First-principles data

With DFT-r2SCAN, we obtain for GaCoSc₂C in No. 123 a Sc 3d projected DOS at the Fermi level (states/eV per Sc atom) of 0.55, a Co 3d projected DOS at the Fermi level (states/eV per Co atom) of 0.69, a Ga 4s projected DOS at the Fermi level (states/eV per Ga atom) of 0.029, a Ga 4p projected DOS at the Fermi level (states/eV per Ga atom) of 0.35 and a C 2p projected DOS at the Fermi level (states/eV per C atom) of 0.19.
Calculations on Re₂N in No. 194 with DFT-r2SCAN yield a Re 5d projected DOS at the Fermi level (states/eV per Re atom) of 0.43 and a N 2p projected DOS at the Fermi level (states/eV per N atom) of 0.11.
Calculations on PdCsTe in No. 12 with r2SCAN+rVV10 yield a Pd 4d projected DOS at the Fermi level (states/eV per Pd atom) of 0.35, a Te 5s projected DOS at the Fermi level (states/eV per Te atom) of 0.014 and a Te 5p projected DOS at the Fermi level (states/eV per Te atom) of 0.48.
With DFT-r2SCAN, we obtain for AmAg₅Ra₂S₆ in No. 12 an Ag 4d projected DOS at the Fermi level (states/eV per Ag atom) of 0.018, a Ra 6d projected DOS at the Fermi level (states/eV per Ra atom) of 0.014, an Am 6d projected DOS at the Fermi level (states/eV per Am atom) of 0.005, an Am 5f projected DOS at the Fermi level (states/eV per Am atom) of 1.37 and a S 3p projected DOS at the Fermi level (states/eV per S atom) of 0.081.
Calculations on CaHfZn17 in R3m with DFT-r2SCAN yield a Ca 3d projected DOS at the Fermi level (states/eV per Ca atom) of 0.56, a Hf 5d projected DOS at the Fermi level (states/eV per Hf atom) of 0.82 and a Zn 3d projected DOS at the Fermi level (states/eV per Zn atom) of 0.006.
Calculations on TaPd6Cu5 in Cmmm with DFT-r2SCAN yield a Ta 5d projected DOS at the Fermi level (states/eV per Ta atom) of 0.58, a Pd 4d projected DOS at the Fermi level (states/eV per Pd atom) of 0.16 and a Cu 3d projected DOS at the Fermi level (states/eV per Cu atom) of 0.11.
Calculations on Sc₃Se₃S in No. 214 with DFT-r2SCAN yield a Sc 3d projected DOS at the Fermi level (states/eV per Sc atom) of 0.80, a Se 4p projected DOS at the Fermi level (states/eV per Se atom) of 0.11 and a S 3p projected DOS at the Fermi level (states/eV per S atom) of 0.039.
Calculations on Sr2Pd6In in C2/m with DFT-r2SCAN yield a Sr 4d projected DOS at the Fermi level (states/eV per Sr atom) of 0.25, a Pd 4d projected DOS at the Fermi level (states/eV per Pd atom) of 0.21, an In 5s projected DOS at the Fermi level (states/eV per In atom) of 0.077 and an In 5p projected DOS at the Fermi level (states/eV per In atom) of 0.32.
With DFT-r2SCAN, we obtain for In₉Cu₄Sc₁₁ in No. 65 a Sc 3d projected DOS at the Fermi level (states/eV per Sc atom) of 0.84, a Cu 3d projected DOS at the Fermi level (states/eV per Cu atom) of 0.097, an In 5s projected DOS at the Fermi level (states/eV per In atom) of 0.026 and an In 5p projected DOS at the Fermi level (states/eV per In atom) of 0.23.
With r2SCAN+rVV10, we obtain for V₂TiS₆ in No. 12 a Ti 3d projected DOS at the Fermi level (states/eV per Ti atom) of 0.19, a V 3d projected DOS at the Fermi level (states/eV per V atom) of 0.55 and a S 3p projected DOS at the Fermi level (states/eV per S atom) of 0.14.
With DFT-r2SCAN, we obtain for InSn2S3 in Immm an In 5s projected DOS at the Fermi level (states/eV per In atom) of 0.42, an In 5p projected DOS at the Fermi level (states/eV per In atom) of 0.082, a Sn 5s projected DOS at the Fermi level (states/eV per Sn atom) of 0.034, a Sn 5p projected DOS at the Fermi level (states/eV per Sn atom) of 0.11 and a S 3p projected DOS at the Fermi level (states/eV per S atom) of 0.14.
Calculations on Ti₃PdSe₆ in No. 148 with DFT-r2SCAN yield a Pd 4d projected DOS at the Fermi level (states/eV per Pd atom) of 0.51, a Ti 3d projected DOS at the Fermi level (states/eV per Ti atom) of 0.51 and a Se 4p projected DOS at the Fermi level (states/eV per Se atom) of 0.16.
With DFT-r2SCAN, we obtain for Ag₄Y₅Ca in No. 123 a Ca 3d projected DOS at the Fermi level (states/eV per Ca atom) of 0.63, an Y 4d projected DOS at the Fermi level (states/eV per Y atom) of 0.90 and an Ag 4d projected DOS at the Fermi level (states/eV per Ag atom) of 0.056.
With DFT-r2SCAN, we obtain for Au₈Pt₄Ca in No. 139 a Ca 3d projected DOS at the Fermi level (states/eV per Ca atom) of 0.14, a Pt 5d projected DOS at the Fermi level (states/eV per Pt atom) of 0.64 and an Au 5d projected DOS at the Fermi level (states/eV per Au atom) of 0.17.
With r2SCAN+rVV10, we obtain for La5Si2Bi2 in Cmce a La 5d projected DOS at the Fermi level (states/eV per La atom) of 0.99, a La 4f projected DOS at the Fermi level (states/eV per La atom) of 0.073, a Si 3p projected DOS at the Fermi level (states/eV per Si atom) of 0.15, a Bi 6s projected DOS at the Fermi level (states/eV per Bi atom) of 0.009 and a Bi 6p projected DOS at the Fermi level (states/eV per Bi atom) of 0.11.
Calculations on Rh₆SrSiSb₃ in No. 187 with DFT-r2SCAN yield a Sr 4d projected DOS at the Fermi level (states/eV per Sr atom) of 0.16, a Rh 4d projected DOS at the Fermi level (states/eV per Rh atom) of 0.45, a Si 3p projected DOS at the Fermi level (states/eV per Si atom) of 0.14, a Sb 5s projected DOS at the Fermi level (states/eV per Sb atom) of 0.026 and a Sb 5p projected DOS at the Fermi level (states/eV per Sb atom) of 0.23.